DFT results

* ordered Al0.5In0.5N (space group P4/mmm): MACE-MPA-0 (machine-learned potential) unit cell volume (4 atoms) 43.82 Å³
* In2B2PSb3 (space group R3m): r2SCAN unit cell volume (hexagonal axes) 572.3 Å³, number of atoms in the cell 24
* Nb4RuCo4Ni (space group P4/mmm): PBEsol unit cell volume 135.2 Å³, number of formula units Z 1
* In2HfN2 (space group P-3m1): r2SCAN unit cell volume (Z = 1) 86.55 Å³
* Rh2Au2Hg2Cd3 (space group Cmmm): r2SCAN unit cell volume (18 atoms) 331.6 Å³
* Ni5As4 (space group C2/m): r2SCAN unit cell volume 259.6 Å³, number of formula units Z 2
* LiCoF4 (space group Cmmm): PBEsol (remark: not the ground state) unit cell volume (Z = 2) 126.2 Å³
* La2NiAgZn (space group P21/m): PET-OMat-S (machine-learned potential) unit cell volume 238.6 Å³, number of formula units Z 2
* Mg5Al3 (space group Amm2): PBEsol unit cell volume (Z = 2) 315.6 Å³
* MgO (space group Fm-3m): r2SCAN+rVV10 unit cell volume (Z = 4) 73.84 Å³, volume per atom 9.230 Å³
* SrGeF6 (space group Fm-3m): r2SCAN unit cell volume 595.0 Å³, number of formula units Z 4
* YScCuNi (space group F-43m): PBEsol unit cell volume (Z = 4) 281.5 Å³, volume per atom 17.59 Å³